[r²SCAN] K4CaNp3O12 (space group Im-3m, cubic), temp. 300 K: cubic force at classical thermal amplitudes (% of harmonic) = 14, percentage contribution of four-phonon processes to the scattering of heat-carrying phonons = 23, coherences' conductivity κC as a percentage of total lattice thermal conductivity = 32
[r²SCAN] LaY2Ni2 (space group C2/c, monoclinic): Vzz(Ni) = -8.07 ×10²¹ V/m², asymmetry parameter of the electric field gradient at Ni = 0.56, magnitude of CQ(Ni) = 31.6 MHz, highest Ni NQR frequency = 16.6 MHz
[r2SCAN + spin-orbit coupling] NbSiAs (space group P4/nmm, tetragonal), electron carriers (remark: The undoped crystal's own electrons and holes change the coefficient by 10 μV/K or more up to 10²¹ per cm³ at 300 K, up to 10²¹ at 600 K and up to 10²¹ at 900 K, and the second set's often at heavier doping and lower temperature too. Those values, of which some even have their sign reversed, hang on the overlap, and on giving electrons and holes the same relaxation time. r2SCAN can close a real gap. HSE06 gives these bands no gap): thermoelectric power at 300 K and a carrier density of 1e+18 cm⁻³ = 4 uV/K, thermoelectric power at 300 K and a carrier density of 1e+19 cm⁻³ = 3 uV/K, thermoelectric power at 300 K and a carrier density of 1e+20 cm⁻³ = -1 uV/K, thermoelectric power at 300 K and a carrier density of 1e+21 cm⁻³ = -30 uV/K
[r²SCAN] Y2Ru2Ir3B4 (space group Fmmm, orthorhombic): 11 component of the elastic stiffness tensor in Voigt notation = 393 GPa, 12 component of the elastic stiffness tensor in Voigt notation = 143 GPa, 13 component of the elastic stiffness tensor in Voigt notation = 116 GPa, 22 component of the elastic stiffness tensor in Voigt notation = 331 GPa, 23 component of the elastic stiffness tensor in Voigt notation = 172 GPa, 33 component of the elastic stiffness tensor in Voigt notation = 397 GPa
[r²SCAN] Mg2NiCu (space group Fm-3m): atomic volume = 14 Å^3/atom
[GGA-PBEsol] MoCo5 (space group Cmmm, orthorhombic), -3% (100) biaxial strain: atomic volume = 11 Å^3/atom
[r²SCAN] PbYAgS3 (space group C2/m): 4d orbital population per Ag atom (occupied states) = 9.8, mean energy of the filled silver 4d states measured from the valence band edge = -3.44 eV, 6s orbital population per Pb atom (occupied states) = 2.0, mean energy of the filled lead 6s states measured from the valence band edge = -7.38 eV, 6p orbital population per Pb atom (occupied states) = 1.4, 4d orbital population per Y atom (occupied states) = 1.8
[r²SCAN] LaIn (space group P4/mmm): reflectivity for light of wavelength 450 nm = 58 %, reflectivity for light of wavelength 550 nm = 60 %, reflectivity for light of wavelength 633 nm = 60 %, reflectivity for light of wavelength 650 nm = 60 %
[r2SCAN+rVV10] P6/mmm YGa2(0001) on I-42d CuBS2(103) (remark: this method failed a lab check: work of separation): interfacial work of separation = 2.16 J m-2
[HSE] PuI2Cl (space group Immm, orthorhombic): computed smallest direct band-gap energy Eg,dir = 3.00 eV
[r²SCAN] Sr2BiIn3O8 (space group R3m, rhombohedral): Pugh's ductility index (B/G) = 3.49, P-wave velocity VP = 4.63 km s⁻¹, sound velocity vT (shear mode) = 2.11 km s⁻¹, average speed of sound = 2.37 km s⁻¹, Debye temperature = 281 K, κ_min = 0.77 W/(m·K)
[r2SCAN with HSE06 band edges] weberite-type Ca2Sb2O7, antisite Ca on the Sb sublattice (Ca_{Sb}), Wyckoff position 4d (0.25, 0.25, 0.75), growth conditions most favorable for the defect (remark: further charges may be stable): E_form at the VBM (q = -1) = 7.44 eV, E_form at the VBM (q = -2) = 8.17 eV, E_form at the VBM (q = -3) = 10.14 eV
[r2SCAN+rVV10] C4H5O4NS (space group P-1): 11 component of the elastic stiffness tensor in Voigt notation = 20.4 GPa, 12 component of the elastic stiffness tensor in Voigt notation = 13.4 GPa, 13 component of the elastic stiffness tensor in Voigt notation = 8.6 GPa, 22 component of the elastic stiffness tensor in Voigt notation = 21.9 GPa, 23 component of the elastic stiffness tensor in Voigt notation = 10.2 GPa, 33 component of the elastic stiffness tensor in Voigt notation = 20.6 GPa
[r²SCAN] K4(H2P2O7)2·H2O (space group C2/c, monoclinic): E_hull = 14 meV per atom, cohesive energy (E_coh) = 4.57 eV atom⁻¹, ρ = 2.29 g/cc; vs observed: K2H2P2O7(H2O)0.5 (alloy, C2/c): density = 2.27 g/cm³
[r²SCAN] Sr2Pt5B4 (space group C2/m, monoclinic): D(EF) = 0.22 per eV per atom
[TASK] RbMgIrCl6 (space group P312, trigonal), (11-20)-oriented surface, slab thickness = 9.4 Å: computed Eg^dir = 1.628 eV
[r²SCAN] K2PbUO6 (space group Fm-3m, cubic): 3p orbital population per K atom (occupied states) = 6.0, mean energy of the filled potassium 3p states measured from the valence band edge = -11.56 eV, 6s orbital population per Pb atom (occupied states) = 1.0, mean energy of the filled lead 6s states measured from the valence band edge = -6.85 eV, 6p orbital population per Pb atom (occupied states) = 0.9, mean energy of the filled lead 6p states measured from the valence band edge = -3.41 eV
[PBEsol+DMFT] PtNi5 (space group P2/m, monoclinic): maximum PM-phase persistent d-shell moment = 0.345 μ_B, largest instantaneous d-shell magnetic moment = 1.051 μ_B, m*/m_band = 2.150
[r²SCAN] Sr2Pt6GeAs (space group C2/m, monoclinic): (ρλ)_max (worst transport axis) = 35.1 ×10⁻¹⁶ Ω m²
[r²SCAN] ZrRu5Ga4 (space group P4/mmm): bulk modulus B = 214 GPa
[PET-OMat-S (machine-learned potential)] CrAg8 (space group I4/mmm, tetragonal), (001)-oriented surface, slab thickness = 6.1 Å: surface energy γ = 0.9 J m-2
[r²SCAN] CuBC4N4 (space group P-43m, cubic): Frohlich constant for electrons = 0.533, electron-polaron binding energy Eb = 35 meV, Fröhlich coupling constant α for holes = 0.602, stabilisation energy of the hole polaron = 40 meV, mean polar LO phonon energy = 66 meV
[r²SCAN] YMg3Rh (space group P2_1/m, monoclinic): small-sphere absorption in water over the 400–700 nm range = 22 μm²/μm³, small-sphere absorption in water over the 700–1350 nm range = 4.4 μm²/μm³
[r²SCAN] Mo9Se11 (space group Cmcm), (110) surface, ending in Se (out of MoSe3) over Se, 2 Mo, MoSe2 (out of MoSe3) and Mo: surface energy γ = 0.4 J m-2